Simulation summary

With r2SCAN+rVV10, we obtain for PtGeF₆ (C2/m) an in-plane effective electron mass m*_e,∥ of 2.3 m0, an electron density-of-states effective mass of 7.8 m0, an effective conduction band density of states (300 K) of 5.5e+20 per cm³, an energy of the next conduction band above the lowest one of 3.09 eV, a hole effective mass m_h* of 13 m0 and an in-plane hole mass of 15 m0. Calculations on GeSiSe3 (C2/m) with r2SCAN+rVV10 yield an in-plane effective electron mass m*_e,∥ of 0.26 m0, an electron density-of-states effective mass of 0.64 m0, an effective conduction band density of states (300 K) of 1.3e+19 per cm³, an energy of the next conduction band above the lowest one of 0.04 eV, a hole effective mass m_h* of 0.89 m0 and an in-plane hole mass of 0.61 m0. Calculations on AlCl4 (C2/m) with r2SCAN+rVV10 yield an in-plane effective electron mass m*_e,∥ of 1.1 m0, an electron density-of-states effective mass of 6.1 m0, an effective conduction band density of states (300 K) of 3.8e+20 per cm³, an energy of the next conduction band above the lowest one of 2.67 eV, a hole effective mass m_h* of 10 m0 and an in-plane hole mass of 16 m0. With r2SCAN+rVV10, we obtain for Zn2ICl3 (Pmm2) an in-plane effective electron mass m*_e,∥ of 0.36 m0, an electron density-of-states effective mass of 0.36 m0, an effective conduction band density of states (300 K) of 5.4e+18 per cm³, an energy of the next conduction band above the lowest one of 1.24 eV, a hole effective mass m_h* of 0.78 m0 and an in-plane hole mass of 0.52 m0.